Within rev-vdW-DF2, LiH3N3C3Se3Cl (space group R3m) is found to have a theoretical smallest direct gap of 1.296 eV.